DFT-r2SCAN gives YPt7Sb2P2 in I4/mmm a zz component of the P electric-field-gradient tensor in its principal axis system of -3.34 ×10²¹ V/m² and an asymmetry parameter η of the P EFG tensor of 0.00.

DFT-r2SCAN gives intermetallic ZrTi2Rh in Immm a zz component of the Zr electric-field-gradient tensor in its principal axis system of -3.42 ×10²¹ V/m², an asymmetry parameter η of the Zr EFG tensor of 1, a magnitude of CQ(Zr) of 14.5 MHz, a highest nuclear quadrupole resonance frequency of zirconium of 3.85 MHz, a zz component of the Ti electric-field-gradient tensor in its principal axis system of -2.18 ×10²¹ V/m² and an asymmetry parameter η of the Ti EFG tensor of 0.88.

r2SCAN+rVV10 predicts that FrHCl2 in Immm has a zz component of the Cl electric-field-gradient tensor in its principal axis system of 13.2 ×10²¹ V/m², an asymmetry parameter η of the Cl EFG tensor of 0.03, a magnitude of CQ(Cl) of 26.0 MHz and a highest nuclear quadrupole resonance frequency of chlorine of 13.0 MHz.

r2SCAN+rVV10 predicts that RbZnInAs2 in C2/m has a zz component of the Rb electric-field-gradient tensor in its principal axis system of -3.22 ×10²¹ V/m², an asymmetry parameter η of the Rb EFG tensor of 0.90, a magnitude of CQ(Rb) of 10.4 MHz, a highest nuclear quadrupole resonance frequency of rubidium of 5.85 MHz, a zz component of the Zn electric-field-gradient tensor in its principal axis system of 4.00 ×10²¹ V/m² and an asymmetry parameter η of the Zn EFG tensor of 0.54.

DFT-r2SCAN gives Ag2SiO3 (silver metasilicate) in P212121 a zz component of the Si electric-field-gradient tensor in its principal axis system of -2.54 ×10²¹ V/m² and an asymmetry parameter η of the Si EFG tensor of 0.91.

DFT-r2SCAN predicts that Y2NbIr4Si3 in P-4m2 has a zz component of the Y electric-field-gradient tensor in its principal axis system of 3.89 ×10²¹ V/m², an asymmetry parameter η of the Y EFG tensor of 0.45, a zz component of the Nb electric-field-gradient tensor in its principal axis system of 4.06 ×10²¹ V/m², an asymmetry parameter η of the Nb EFG tensor of 0.00, a magnitude of CQ(Nb) of 31.4 MHz and a highest nuclear quadrupole resonance frequency of niobium of 5.23 MHz.

r2SCAN+U predicts that YNiPuO6 (yttrium nickel plutonium oxide) in P-31c has a zz component of the O electric-field-gradient tensor in its principal axis system of 4.42 ×10²¹ V/m², an asymmetry parameter η of the O EFG tensor of 0.99, a magnitude of CQ(O) of 2.73 MHz and a highest nuclear quadrupole resonance frequency of oxygen of 0.725 MHz.

r2SCAN+rVV10 gives TlIrH2Cl8 in P-1 a zz component of the Tl electric-field-gradient tensor in its principal axis system of -17.7 ×10²¹ V/m², a zz component of the H electric-field-gradient tensor in its principal axis system of 0.62 ×10²¹ V/m², an asymmetry parameter η of the H EFG tensor of 0.26, a magnitude of CQ(H) of 0.043 MHz and a highest nuclear quadrupole resonance frequency of hydrogen of 0.035 MHz.

DFT-r2SCAN gives Ti3Ir3Ge2Si in P-62m a zz component of the Ti electric-field-gradient tensor in its principal axis system of -1.15 ×10²¹ V/m², an asymmetry parameter η of the Ti EFG tensor of 0.35, a magnitude of CQ(Ti) of 6.89 MHz, a highest nuclear quadrupole resonance frequency of titanium of 1.46 MHz and an asymmetry parameter η of the Ge EFG tensor of 0.00.

DFT-r2SCAN predicts that GdRhSi (gadolinium rhodium silicide) in Pnma has a zz component of the Si electric-field-gradient tensor in its principal axis system of 1.81 ×10²¹ V/m² and an asymmetry parameter η of the Si EFG tensor of 0.44.

r2SCAN+rVV10 gives InGa4Te7 in Pmn21 a zz component of the In electric-field-gradient tensor in its principal axis system of -6.06 ×10²¹ V/m², an asymmetry parameter η of the In EFG tensor of 0.57, a magnitude of CQ(In) of 113 MHz and a highest nuclear quadrupole resonance frequency of indium of 18.3 MHz.

DFT-r2SCAN gives Sc4Ru3Ge (scandium ruthenium germanide) in R-3m a zz component of the Ge electric-field-gradient tensor in its principal axis system of -0.34 ×10²¹ V/m², an asymmetry parameter η of the Ge EFG tensor of 0.00, a magnitude of CQ(Ge) of 1.62 MHz and a highest nuclear quadrupole resonance frequency of germanium of 0.271 MHz.

DFT-r2SCAN predicts that intermetallic ScAu4 in I4/m has a zz component of the Sc electric-field-gradient tensor in its principal axis system of -0.97 ×10²¹ V/m², an asymmetry parameter η of the Sc EFG tensor of 0.00, a magnitude of CQ(Sc) of 5.14 MHz and a highest nuclear quadrupole resonance frequency of scandium of 1.10 MHz.

DFT-r2SCAN predicts that Sr3Pt7Si2 (strontium platinum silicide) in R-3m has a zz component of the Si electric-field-gradient tensor in its principal axis system of -2.44 ×10²¹ V/m² and an asymmetry parameter η of the Si EFG tensor of 0.00.

r2SCAN+U predicts that Rb3MgMn2F9 (rubidium magnesium manganese fluoride) in P-3m1 has a zz component of the Mg electric-field-gradient tensor in its principal axis system of 0.072 ×10²¹ V/m², an asymmetry parameter η of the Mg EFG tensor of 0.00, a magnitude of CQ(Mg) of 0.347 MHz, a highest nuclear quadrupole resonance frequency of magnesium of 0.104 MHz, a zz component of the Mn electric-field-gradient tensor in its principal axis system of -0.126 ×10²¹ V/m² and an asymmetry parameter η of the Mn EFG tensor of 0.00.

r2SCAN+rVV10 gives ordered RbIn0.5Ga0.5Br3 in Fm-3m a zz component of the Rb electric-field-gradient tensor in its principal axis system of 0.00 ×10²¹ V/m², a zz component of the In electric-field-gradient tensor in its principal axis system of 0.00 ×10²¹ V/m², a zz component of the Ga electric-field-gradient tensor in its principal axis system of 0.00 ×10²¹ V/m², a zz component of the Br electric-field-gradient tensor in its principal axis system of 28.0 ×10²¹ V/m², an asymmetry parameter η of the Br EFG tensor of 0.00 and a magnitude of CQ(Br) of 209 MHz.

r2SCAN+rVV10 gives Cs2CrS4 (cesium chromium sulfide) in Pnma a zz component of the Cr electric-field-gradient tensor in its principal axis system of -0.39 ×10²¹ V/m², an asymmetry parameter η of the Cr EFG tensor of 0.30, a magnitude of CQ(Cr) of 1.40 MHz and a highest nuclear quadrupole resonance frequency of chromium of 0.711 MHz.

DFT-r2SCAN predicts that SrPd2GeSi in I4mm has a zz component of the Si electric-field-gradient tensor in its principal axis system of 2.50 ×10²¹ V/m² and an asymmetry parameter η of the Si EFG tensor of 0.00.

DFT-r2SCAN gives MgIr4Ge6 in I-42m a zz component of the Mg electric-field-gradient tensor in its principal axis system of 2.21 ×10²¹ V/m², an asymmetry parameter η of the Mg EFG tensor of 0.00, a magnitude of CQ(Mg) of 10.6 MHz and a highest nuclear quadrupole resonance frequency of magnesium of 3.19 MHz.

DFT-r2SCAN predicts that Ca3PdGa3Si2 (calcium palladium gallium silicide) in P-62m has a zz component of the Ca electric-field-gradient tensor in its principal axis system of -0.72 ×10²¹ V/m², an asymmetry parameter η of the Ca EFG tensor of 0.04, a magnitude of CQ(Ca) of 0.709 MHz, a highest nuclear quadrupole resonance frequency of calcium of 0.152 MHz, a zz component of the Pd electric-field-gradient tensor in its principal axis system of 0.51 ×10²¹ V/m² and an asymmetry parameter η of the Pd EFG tensor of 0.00.

DFT-r2SCAN predicts that intermetallic TiCrCu4Al2 in P4/mmm has a zz component of the Ti electric-field-gradient tensor in its principal axis system of -0.93 ×10²¹ V/m², an asymmetry parameter η of the Ti EFG tensor of 0.00, a magnitude of CQ(Ti) of 5.56 MHz, a highest nuclear quadrupole resonance frequency of titanium of 1.19 MHz, a zz component of the Cr electric-field-gradient tensor in its principal axis system of -0.01 ×10²¹ V/m² and a zz component of the Cu electric-field-gradient tensor in its principal axis system of -0.55 ×10²¹ V/m².

r2SCAN+rVV10 gives orthorhombic palladium disulfide a zz component of the S electric-field-gradient tensor in its principal axis system of 18.3 ×10²¹ V/m², an asymmetry parameter η of the S EFG tensor of 0.53, a magnitude of CQ(S) of 30.8 MHz and a highest nuclear quadrupole resonance frequency of sulfur of 16.1 MHz.

DFT-r2SCAN predicts that intermetallic YCo2Al10 in Cmcm has a zz component of the Y electric-field-gradient tensor in its principal axis system of 1.36 ×10²¹ V/m², an asymmetry parameter η of the Y EFG tensor of 0.09, a zz component of the Co electric-field-gradient tensor in its principal axis system of -0.49 ×10²¹ V/m², an asymmetry parameter η of the Co EFG tensor of 0.95, a magnitude of CQ(Co) of 5.01 MHz and a highest nuclear quadrupole resonance frequency of cobalt of 0.969 MHz.

DFT-r2SCAN gives YSc2N3 (yttrium scandium nitride) in P-3m1 a zz component of the Y electric-field-gradient tensor in its principal axis system of -3.21 ×10²¹ V/m², an asymmetry parameter η of the Y EFG tensor of 0.00, a zz component of the Sc electric-field-gradient tensor in its principal axis system of 0.48 ×10²¹ V/m², an asymmetry parameter η of the Sc EFG tensor of 0.00, a magnitude of CQ(Sc) of 2.57 MHz and a highest nuclear quadrupole resonance frequency of scandium of 0.551 MHz.

r2SCAN+rVV10 predicts that La6PTe3S2 in C2/m has a zz component of the P electric-field-gradient tensor in its principal axis system of 0.25 ×10²¹ V/m², an asymmetry parameter η of the P EFG tensor of 0.03, a zz component of the S electric-field-gradient tensor in its principal axis system of 0.05 ×10²¹ V/m², an asymmetry parameter η of the S EFG tensor of 0.10, a magnitude of CQ(S) of 0.088 MHz and a highest nuclear quadrupole resonance frequency of sulfur of 0.044 MHz.

DFT-r2SCAN gives AgIr5S8 (silver iridium sulfide) in F-43m a zz component of the Ag electric-field-gradient tensor in its principal axis system of 0.00 ×10²¹ V/m².

DFT-r2SCAN predicts that Ca2IrZn3Ge4 in P-4m2 has a zz component of the Ca electric-field-gradient tensor in its principal axis system of -0.37 ×10²¹ V/m², an asymmetry parameter η of the Ca EFG tensor of 0.28, a magnitude of CQ(Ca) of 0.366 MHz and a highest nuclear quadrupole resonance frequency of calcium of 0.078 MHz.

DFT-r2SCAN gives MgInGe (magnesium indium germanide) in P-62m a zz component of the Mg electric-field-gradient tensor in its principal axis system of 0.54 ×10²¹ V/m², an asymmetry parameter η of the Mg EFG tensor of 0.41, a magnitude of CQ(Mg) of 2.59 MHz, a highest nuclear quadrupole resonance frequency of magnesium of 0.753 MHz, a zz component of the In electric-field-gradient tensor in its principal axis system of -2.64 ×10²¹ V/m² and an asymmetry parameter η of the In EFG tensor of 0.89.

r2SCAN+rVV10 predicts that Cs3La2AcS6 (cesium lanthanum actinium sulfide) in C2/m has a zz component of the La electric-field-gradient tensor in its principal axis system of 6.03 ×10²¹ V/m², an asymmetry parameter η of the La EFG tensor of 0.01, a magnitude of CQ(La) of 30.1 MHz, a highest nuclear quadrupole resonance frequency of lanthanum of 6.44 MHz, a zz component of the Ac electric-field-gradient tensor in its principal axis system of 18.1 ×10²¹ V/m² and an asymmetry parameter η of the Ac EFG tensor of 0.02.

r2SCAN+rVV10 gives KH2ICl8 in P-1 a zz component of the K electric-field-gradient tensor in its principal axis system of -1.57 ×10²¹ V/m², an asymmetry parameter η of the K EFG tensor of 0.40, a magnitude of CQ(K) of 2.28 MHz, a highest nuclear quadrupole resonance frequency of potassium of 1.17 MHz, a zz component of the H electric-field-gradient tensor in its principal axis system of 2.18 ×10²¹ V/m² and an asymmetry parameter η of the H EFG tensor of 0.02.

DFT-r2SCAN predicts that ZrFe4Au in F-43m has a zz component of the Zr electric-field-gradient tensor in its principal axis system of 0.00 ×10²¹ V/m², a zz component of the Fe electric-field-gradient tensor in its principal axis system of -6.51 ×10²¹ V/m², an asymmetry parameter η of the Fe EFG tensor of 0.00 and a zz component of the Au electric-field-gradient tensor in its principal axis system of 0.00 ×10²¹ V/m².

DFT-r2SCAN gives Sc2Mn2Ge2C in C2/m a zz component of the C electric-field-gradient tensor in its principal axis system of -2.05 ×10²¹ V/m² and an asymmetry parameter η of the C EFG tensor of 0.04.